PBEsol gives Y3Au2 (P4/mbm) a density of 9.01 g/cm³ and a states at Fermi level of 1.20 per eV per atom.

r2SCAN+rVV10 gives RbSbBr6 (R-3, rhombohedral) a density of 4.38 g/cm³, an energy above competing phases of 18 meV/atom and a cohesive energy of 2.45 eV/atom.

Measurements on NaNbO3 (orthorhombic, Pbcm) find a density of 4.55 g/cm³. PBE gives NaNbO3 (Pmc21) a density of 4.41 g/cm³, an energy above competing phases of 14 meV/atom and a cohesive energy of 5.99 eV/atom.

r2SCAN predicts that ZnIr3NbHf (P4/nmm, tetragonal) has a density of 16.24 g/cm³, an energy above competing phases of 1 meV/atom, a cohesive energy of 6.67 eV/atom and a states at Fermi level of 0.42 per eV per atom.

r2SCAN+rVV10 gives BaPH (P2_1/m, monoclinic) a density of 3.82 g/cm³, an energy above competing phases of -64 meV/atom and a cohesive energy of 3.63 eV/atom.

In the lab, K2O2 (Cmce) shows a density of 2.4 g/cm³. PBE predicts that dipotassium peroxide (P6_3/mmc, hexagonal) has a density of 2.42 g/cm³, an energy above competing phases of 52 meV/atom and a cohesive energy of 2.99 eV/atom.

Measurements on unstrained TiC (fcc, Fm-3m) find a density of 4.93 g/cm³. PBEsol gives cubic titanium(IV) carbide ((001)-plane biaxial strain: +1.6%) a density of 4.903 g/cm³, a mean distance to the nearest neighbour of 2.132 Å, a shortest distance from C to its first shell of neighbours of 2.132 Å, a longest distance from C to its first shell of neighbours of 2.181 Å and a strain normal to the (001) plane of -0.701 %.

PBE predicts that BeCo4Ti2Mg (P4/mmm, tetragonal) has a density of 6.33 g/cm³, an energy above competing phases of 46 meV/atom, a cohesive energy of 4.77 eV/atom and a states at Fermi level of 0.18 per eV per atom.

r2SCAN+rVV10 gives CuGd2RbS4 (Cmcm, orthorhombic) a density of 5.21 g/cm³, an energy above competing phases of -27 meV/atom and a cohesive energy of 5.14 eV/atom.

In the lab, CuI (phase not stated) shows a density of 5.67 g/cm³ (cubic crystals). vdW-DF-cx predicts that CuI (Cm) has a density of 5.95 g/cm³ and an energy above competing phases of 73 meV/atom.

PBEsol gives ordered BeSe0.25S0.75 (P-43m, cubic) a density of 2.955 g/cm³, a mean distance to the nearest neighbour of 2.119 Å, a lattice constant a of 4.914 Å, a mean distance from Se to its 4 nearest neighbours of 2.187 Å and a mean distance from S to its 4 nearest neighbours of 2.109 Å.

r2SCAN+U predicts that Co3Li2I8 (R-3m, rhombohedral) has a density of 4.80 g/cm³ and an energy above competing phases of 54 meV/atom.